We ran r2SCAN meta-GGA on orthorhombic Sr2IrIn intermetallic [Amm2, orthorhombic] and found that its bulk modulus K is 37 GPa.
We ran r²SCAN+rVV10 on orthorhombic francium gold plutonium selenide (FrAuPuSe3) [Cmcm, orthorhombic] and found that its Pu spin moment magnitude (with SOC) is 4.09 μB.
When orthorhombic Mn2Rh3Zn intermetallic [Cmmm, orthorhombic] is calculated with r2SCAN meta-GGA, the net magnetization is 0.0 Bohr magnetons per atom.
When p-type conduction in rhombohedral strontium palladium oxide (Sr2Pd3O8) [R-3m, rhombohedral] is calculated with r²SCAN with spin–orbit coupling (remark: The undoped crystal's own electrons and holes change the coefficient by 10 μV/K or more up to 10¹⁸ per cm³ at 600 K and up to 10¹⁹ at 900 K, and the second set's often at heavier doping and lower temperature too. Those values, of which some even have their sign reversed, hang on the gap, and on giving electrons and holes the same relaxation time. r2SCAN usually makes a gap too narrow. HSE06 gives these bands a gap of 2.35 eV), the (S²σ/τ)_max at T = 300 K is 7.1 ×10¹⁰ W/(m K² s), the (S²σ/τ)_max at T = 600 K is 13 ×10¹⁰ W/(m K² s) and the (S²σ/τ)_max at T = 900 K is 16 ×10¹⁰ W/(m K² s).